* Ni4PdMnFe2 in P4/mmm: DFT-r2SCAN cell volume V 95.65 Å³, number of atoms in the cell 8
* W7Ti in P4/mmm: EAM (force field) cell volume V (8 atoms) 128.4 Å³, volume per atom 16.05 Å³
* CuSrTlCl4 in P21/m: r2SCAN+rVV10 cell volume V 360.2 Å³, number of formula units Z 2
* Cu3Co7 in Amm2: MEAM (force field) cell volume V (20 atoms) 228.0 Å³